Calculated properties

DFT-PBEsol gives Sc2Au2CuAg (I4/mmm) a volume of the unit cell (24 atoms) of 410.3 Å³. PET-OMat-S (machine-learned potential) predicts that orthorhombic Be3CdTe4 (Pmm2) has a volume of the unit cell of 205.4 Å³, a number of atoms in the cell of 8 and a volume per atom of 25.68 Å³. r2SCAN+rVV10 predicts that rhombohedral Bi2Ba3Se6 (R-3m) has a volume of the unit cell (hexagonal axes, Z = 3) of 1074 Å³ and a volume per atom of 32.53 Å³. DFT-r2SCAN gives inverse perovskite InSc3C a volume of the unit cell (5 atoms) of 93.75 Å³. DFT-HSE06 gives tetragonal Pt3Mg2Ca (P4/mmm) a volume of the unit cell (6 atoms) of 102.0 Å³. DFT-r2SCAN gives orthorhombic Cu3Mn (Pmmn) a volume of the unit cell (8 atoms) of 97.92 Å³ and a volume per atom of 12.24 Å³. rev-vdW-DF2 gives TaW (Pm-3m) a volume of the unit cell (Z = 1) of 33.53 Å³. DFT-r2SCAN gives monoclinic Al2In4NP5 (Pm) a volume of the unit cell (12 atoms) of 264.2 Å³. DFT-PBE gives EuIn2 (P63/mmc) a volume of the unit cell (6 atoms) of 171.7 Å³. DFT-r2SCAN gives SrMg2PtGa (I4mm) a volume of the unit cell (10 atoms) of 229.6 Å³. DFT-r2SCAN predicts that orthorhombic ScNaCl3 (Fddd) has a volume of the unit cell (Z = 16) of 1876 Å³. SevenNet-0 (machine-learned potential) predicts that cubic BeCo2Ti (Fm-3m) has a volume of the unit cell (Z = 4) of 174.9 Å³. MACE-MPA-0 (machine-learned potential) gives ScBi2Sb (Cmc21) (remark: doubtful: it relaxed to a cell whose proportions differ from the given one's by over 8%) a volume of the unit cell (Z = 4) of 443.4 Å³ and a volume per atom of 27.71 Å³. PET-MAD-S 1.6 (machine-learned potential) gives monoclinic NbAlO4 (P2/c) a volume of the unit cell (12 atoms) of 120.5 Å³ and a volume per atom of 10.04 Å³. r2SCAN+rVV10 gives orthorhombic ZnPd3Ca4 (Pmm2) a volume of the unit cell of 189.6 Å³, a number of formula units Z of 1 and a volume per atom of 23.70 Å³. LAK gives hexagonal BaLiP (P6_3/mmc) a volume of the unit cell (Z = 2) of 156.5 Å³ and a volume per atom of 26.08 Å³. r2SCAN+U predicts that triclinic NiBiLaBaO6 (P1) has a volume of the unit cell (Z = 1) of 138.5 Å³ and a volume per atom of 13.85 Å³. DFT (LDA) predicts that tetragonal ordered ZnS0.5Se0.5 (P-4m2) has a volume of the unit cell (8 atoms) of 160.2 Å³. DFT (LDA) predicts that cubic PdCo3Fe4 (Im-3m) has a volume of the unit cell (Z = 2) of 179.8 Å³. DFT-PBEsol gives trigonal Sc2LuN3 (P-3m1) a volume of the unit cell (Z = 1) of 70.68 Å³. DFT-r2SCAN gives rhombohedral AlAu2Sr (R-3m) a volume of the unit cell (hexagonal axes, Z = 3) of 285.1 Å³. r2SCAN+rVV10 predicts that BiMn2O5 (Pbam) has a volume of the unit cell of 365.1 Å³, a number of atoms in the cell of 32 and a volume per atom of 11.41 Å³. DFT (LDA) predicts that tetragonal GaTlLi2Te4 (I-4) has a volume of the unit cell of 486.0 Å³ and a number of atoms in the cell of 16. DFT-PBEsol predicts that orthorhombic Ru3Nb2TiAs3 (Amm2) has a volume of the unit cell (18 atoms) of 269.1 Å³ and a volume per atom of 14.95 Å³. PBE+U predicts that KFeSi2O6 (C2/c) has a volume of the unit cell (40 atoms) of 475.2 Å³. DFT-PBEsol predicts that hexagonal Rh3Nb (P6_3/mmc) has a volume of the unit cell of 113.7 Å³, a number of formula units Z of 2 and a volume per atom of 14.22 Å³. DFT-r2SCAN gives rhombohedral TlTiBr6 (R-3) a volume of the unit cell (hexagonal axes, Z = 3) of 735.2 Å³. DFT-r2SCAN gives tetragonal GaPdMg4 (I422) a volume of the unit cell of 229.9 Å³ and a number of atoms in the cell of 12. DFT-HSE06 gives orthorhombic Cu2LaSi2 (Fmmm) a volume of the unit cell of 343.0 Å³, a number of formula units Z of 4 and a volume per atom of 17.15 Å³. DFT-PBE predicts that tetragonal ThOTe (P4/nmm) has a volume of the unit cell of 132.1 Å³ and a number of atoms in the cell of 6. PET-OMat-S (machine-learned potential) predicts that HfNbC2 (R-3m) has a volume of the unit cell (hexagonal axes, 12 atoms) of 143.1 Å³. DFT-r2SCAN predicts that cubic IrBiSe (P2_13) has a volume of the unit cell of 255.4 Å³, a number of atoms in the cell of 12 and a volume per atom of 21.28 Å³.